When Th3Sb2Te (I4/mmm) is calculated with r2SCAN+rVV10, the volume of the unit cell (Z = 2) is 381.1 Å³. When Zn3Ba2 (No. 12) is calculated with optB88-vdW, the volume of the unit cell (Z = 2) is 303.6 Å³ and the volume per atom is 30.36 Å³. When CoYN (No. 131) is calculated with DFT-r2SCAN, the volume of the unit cell is 86.22 Å³, the number of atoms in the cell is 6 and the volume per atom is 14.37 Å³. We ran DFT-PBE on Zn2HgCdTe4 (No. 8) and found that its volume of the unit cell is 526.6 Å³ and its number of formula units Z is 2. We ran PET-OMat-S (machine-learned potential) on In2AlGaNAs3 (Aem2) and found that its volume of the unit cell (Z = 4) is 721.8 Å³ and its volume per atom is 22.56 Å³. When PtTiGe (No. 129) is calculated with rMS-RPBEl, the volume of the unit cell (Z = 2) is 110.4 Å³. When Al14Ca12O33 (No. 82) is calculated with DFT-HSE06, the volume of the unit cell is 1717 Å³, the number of atoms in the cell is 118 and the volume per atom is 14.55 Å³. When sphalerite-type CdSe is calculated with bond-order (force field), the volume of the unit cell is 220.7 Å³ and the number of formula units Z is 4. We ran DFT-r2SCAN on AgI (No. 156) and found that its volume of the unit cell (4 atoms) is 130.9 Å³ and its volume per atom is 32.72 Å³. We ran DFT-r2SCAN on InSr2O4 (No. 139) and found that its volume of the unit cell is 214.7 Å³ and its number of formula units Z is 2. When Ga3AgCa (No. 119) is calculated with OFR2, the volume of the unit cell is 193.4 Å³ and the number of atoms in the cell is 10. When CsO3Cl (No. 31) is calculated with DFT-PBE, the volume of the unit cell (Z = 2) is 212.9 Å³ and the volume per atom is 21.29 Å³. We ran PET-OMat-S (machine-learned potential) on Na3SbSe3S (No. 160) and found that its volume of the unit cell (hexagonal axes, Z = 3) is 635.1 Å³. We ran MACE-MPA-0 (machine-learned potential) on Ta2MnRu (P4/mmm) and found that its volume of the unit cell is 60.15 Å³ and its number of atoms in the cell is 4. We ran DFT-r2SCAN on cubic MoC (Fm-3m) and found that its volume of the unit cell is 82.97 Å³, its number of atoms in the cell is 8 and its volume per atom is 10.37 Å³. We ran MACE-MPA-0 (machine-learned potential) on CuLaS2 (No. 156) and found that its volume of the unit cell (Z = 1) is 92.78 Å³. We ran AM05 on TlBiS2 (R-3m) and found that its volume of the unit cell (hexagonal axes, 12 atoms) is 319.6 Å³. When Ga5ZnRu4 (No. 123) is calculated with r2SCAN+SOC, the volume of the unit cell is 137.4 Å³ and the number of atoms in the cell is 10. We ran r2SCAN+rVV10 on Eu3HSCl5 (No. 8) and found that its volume of the unit cell is 504.2 Å³ and its number of atoms in the cell is 20. When AgV3 (No. 221) is calculated with AM05, the volume of the unit cell (4 atoms) is 55.73 Å³. We ran r2SCAN+rVV10 on WCrO6 (No. 14) and found that its volume of the unit cell (Z = 4) is 423.0 Å³. We ran MACE-MPA-0 (machine-learned potential) on RuScBa2O6 (No. 225) (remark: not the ground state) and found that its volume of the unit cell is 557.5 Å³, its number of atoms in the cell is 40 and its volume per atom is 13.94 Å³. We ran MACE-MPA-0 (machine-learned potential) on CuBaO2 (No. 11) and found that its volume of the unit cell is 135.8 Å³ and its number of atoms in the cell is 8. We ran WC on Nb2CaLi2O7 (No. 139) and found that its volume of the unit cell (Z = 2) is 279.6 Å³.